Computed values

Formula	Symmetry	Method	Result
wurtzite-stannite Cu2HgSiS4	-	HSE06	conventional cell volume (Z = 2) 312.6 Å³; volume per atom 19.54 Å³
ScRh3V4O16	C2/m, no. 12	r2SCAN	conventional cell volume (48 atoms) 585.1 Å³
Al3P2As	P3m1, no. 156	PBEsol	conventional cell volume 127.5 Å³; number of atoms in the cell 6
CaYRu2In4	Amm2	r2SCAN	conventional cell volume (Z = 2) 351.0 Å³
PbHgSSe	P3m1, no. 156	HSE06	conventional cell volume 129.7 Å³; number of atoms in the cell 4
TaW2MoN4	Amm2, no. 38	PBEsol	conventional cell volume (Z = 2) 162.6 Å³; volume per atom 10.16 Å³
TaWGe4	Cmmm, no. 65	PBE	conventional cell volume 191.6 Å³; number of atoms in the cell 12
CuZr2O5	P212121, no. 19	r2SCAN	conventional cell volume 403.8 Å³; number of formula units Z 4; volume per atom 12.62 Å³
tellurium dioxide	Fdd2, no. 43	PBEsol	conventional cell volume 373.4 Å³; number of atoms in the cell 24; volume per atom 15.56 Å³
VZnGa	P63/mmc, no. 194	r2SCAN	conventional cell volume (6 atoms) 85.65 Å³
Ti4GaC2Bi	P-6m2, no. 187	r2SCAN	conventional cell volume (Z = 1) 118.0 Å³
Sc2Te3	Fddd	r2SCAN+rVV10	conventional cell volume (Z = 16) 2376 Å³; volume per atom 29.70 Å³
Pt2Al3	P-3m1, no. 164	MEAM (force field)	conventional cell volume (Z = 1) 81.16 Å³
BaMgZn2Ga2	P-3m1, no. 164	SevenNet-0 (machine-learned potential)	conventional cell volume (6 atoms) 138.7 Å³
Mg5CdS2Se2Te2	P1, no. 1	HSE06	conventional cell volume (12 atoms) 331.8 Å³
Ga2Si2S5O	Cm	PBEsol	conventional cell volume 359.1 Å³; number of atoms in the cell 20
GaInO3	R3c	PBEsol	conventional cell volume (hexagonal axes) 330.0 Å³; number of formula units Z 6
MgYZn2Pb	I-4m2, no. 119	r2SCAN-L	conventional cell volume (10 atoms) 215.8 Å³; volume per atom 21.58 Å³
NbAu7	Fm-3m, no. 225	HSE06	conventional cell volume (32 atoms) 564.3 Å³; volume per atom 17.63 Å³
Th2Pd2Sn	P4/mbm, no. 127	PBEsol	conventional cell volume (Z = 2) 231.9 Å³; volume per atom 23.19 Å³
LiZnSeH	R-3m, no. 166	PBEsol+D3(BJ)	conventional cell volume (hexagonal axes) 352.0 Å³; number of atoms in the cell 24; volume per atom 14.67 Å³
fcc copper	-	LDA	conventional cell volume (4 atoms) 43.93 Å³
Ba3MnTi2O8	P-3m1	r2SCAN+U	conventional cell volume 222.2 Å³; number of formula units Z 1
Fe4IrGa5	P4/mmm, no. 123	PBEsol	conventional cell volume 120.5 Å³; number of formula units Z 1